First-principles data

| Formula | Space group | Theory | Result |
|---|---|---|---|
| triclinic CsAgAu2Se2 | #2 | DFT-r2SCAN | unit cell volume 193.3 Å³; number of formula units Z 1 |
| Hf3Ti2In | Cmmm | DFT-PBEsol | unit cell volume (Z = 2) 236.6 Å³; volume per atom 19.72 Å³ |
| trigonal Ga2Al2NP3 | #156 | DFT-r2SCAN | unit cell volume (Z = 1) 141.9 Å³ |
| monoclinic In2ScAsS3 | #8 | DFT-r2SCAN | unit cell volume 401.7 Å³; number of atoms in the cell 14 |
| rock-salt titanium carbide | #225 | DFT-PBE | unit cell volume 81.10 Å³; number of formula units Z 4; volume per atom 10.14 Å³ |
| hexagonal YLuSc2O6 | #187 | SevenNet-0 (machine-learned potential) | unit cell volume (20 atoms) 271.3 Å³ |
| orthorhombic Ta2Si3Ge | #38 | DFT-PBEsol | unit cell volume 177.9 Å³; number of atoms in the cell 12 |
| rhombohedral AlIn2Ga3PAs5 | #146 | DFT-PBEsol | unit cell volume (hexagonal axes, Z = 3) 863.3 Å³ |
| orthorhombic ZnBeAlPN4 | #33 | DFT-r2SCAN | unit cell volume 300.2 Å³; number of atoms in the cell 32 |
| trigonal NaAgTiF6 | #149 | AM05 | unit cell volume 137.3 Å³; number of formula units Z 1; volume per atom 15.26 Å³ |
| hexagonal Sc3Rh3SiP2 | #189 | DFT-r2SCAN | unit cell volume (Z = 1) 136.9 Å³ |
| SrB2SiO6 | R-3 | DFT-HSE06 | unit cell volume (hexagonal axes, 30 atoms) 305.6 Å³ |
| GeC | R3m | DFT-PBEsol | unit cell volume (hexagonal axes, 168 atoms) 1996 Å³ |
| trigonal InHf2GeTe2 | #164 | r2SCAN+rVV10 | unit cell volume (Z = 1) 152.8 Å³; volume per atom 25.47 Å³ |
| tetragonal BaRhCoSn2 | #129 | PET-OMat-S (machine-learned potential) | unit cell volume 229.8 Å³; number of atoms in the cell 10; volume per atom 22.98 Å³ |
| In3AlAs4 | R3m | DFT-HSE06 | unit cell volume (hexagonal axes) 648.7 Å³; number of formula units Z 3 |